Computed values

orthorhombic AgK7O4 in Imm2, orthorhombic | MACE-MPA-0 (machine-learned potential) | volume of the conventional unit cell 599.6 Å³ | number of formula units Z 2